First-principles data

Within r²SCAN, a neutral Sb vacancy in SbN2Te2 [P-1] (35-atom cell, from the pure elements) (remark: doubtful: it includes the strain energy of another functional's geometry) is found to have a formation energy of 0.37 eV.
Nb2Cu [I4/mcm] was studied in HSE12, where its lowest optical phonon at the zone centre (negative if imaginary) equals 13.46 cm⁻¹.
Within r²SCAN, double perovskite Sr2AlTaO6 is found to have a density of 6.74 g/cm³, an energy above competing phases of -55 meV/atom and a cohesive energy of 6.57 eV/atom.
Sr3CrN3 [P6_3/m] was studied in r²SCAN, where its bulk modulus equals 53 GPa.
SrLaAu2P2 [P-3m1] (-2.4% uniaxial strain along [11-20]) was studied in PET-OMAD-S (machine-learned potential), where its volume equals 22.0 Å³/atom.
Within r²SCAN+rVV10, glassy silicon phosphorus oxide (Si0.86P0.14O2.07) (remark: a learned potential made the glass) is found to have a density of 2.208 g/cm³, a Young's modulus of 60.255 GPa, a mean coordination of the cations of 4.031, a mean bond length of 1.611 Å and a formation energy of -2.846 eV/atom.
M-EuTaO4 was studied in r²SCAN (remark: without LO-TO splitting), where its highest zone-center phonon equals 802 cm-1.
Mg12InSn3 [P4/mmm] was studied in r²SCAN, where its wavelength (dip in reflectance) equals 740 nm and its reflectance (dip in reflectance) equals 63 %.
Within r²SCAN+SOC, K5Tl3O [Cmcm] is found to have a valence spin splitting of 0.00 meV, a valence spin splitting coefficient α of 0.00 eV Å, a conduction spin splitting of 0.00 meV and a conduction spin splitting coefficient α of 0.00 eV Å.
Within r²SCAN, HfAg2Zn3 [P6/mmm] is found to have a states at the Fermi level per eV per atom of its element (Hf 5d) of 0.87, a states at the Fermi level per eV per atom of its element (Ag 4d) of 0.052 and a states at the Fermi level per eV per atom of its element (Zn 3d) of 0.006.
FeAlO3 [C2/m] was studied in LDA+U, by the generalised Bloch theorem, where its gain of a spin spiral over the lowest collinear order, by the generalised Bloch theorem equals 11.5 meV per magnetic atom and its period of the spin spiral, by the generalised Bloch theorem equals 11 Å.
Within r²SCAN+U, Tl2PuO4 [C2/m] is found to have a nearest neighbours (Pu–O) of 1.84 Å and a nearest neighbours (Tl–O) of 2.91 Å.